Cl₁₄Cs₆Mn₃ (space group P3) by r2SCAN+U+rVV10 → magnetization 0.19 T
InSr₃Zn₃ (space group C2/m) by r²SCAN → magnetization 0.021 T, degree of spin polarisation at the Fermi energy 2 %
Ca₃Co₄P₄ (space group I4̄3m) by r²SCAN → magnetization 0.14 T, degree of spin polarisation at the Fermi energy 86 %
Ba3Ru2O7 (space group Cmmm) by r2SCAN+rVV10 → magnetization 0.29 T, degree of spin polarisation at the Fermi energy -78 %
FeNi₃Pd₄ (space group C2/m) by r²SCAN → magnetization 0.79 T, degree of spin polarisation at the Fermi energy -70 %
Ba₄BiIn (space group C2/c) by r²SCAN → magnetization 0.034 T, degree of spin polarisation at the Fermi energy 39 %
Po₆Rb₂U₃ (space group C2/m) by r2SCAN+rVV10 → magnetization 0.20 T, degree of spin polarisation at the Fermi energy 100 %
Ba₃CdIrO₆ (space group R3̄c) by r²SCAN → magnetization 0.066 T
Ag₃La₄Sn (space group I4/mmm) by r²SCAN → magnetization 0.043 T, degree of spin polarisation at the Fermi energy 39 %
Al₂Y₂Zn (space group C2/m) by r²SCAN → magnetization 0.059 T, degree of spin polarisation at the Fermi energy 31 %
CaInO₈P₂ (space group C2/m) by r²SCAN → magnetization 0.074 T, degree of spin polarisation at the Fermi energy -100 %
Br₆NaNpTl₂ (space group P2₁/c) by r2SCAN+U → magnetization 0.14 T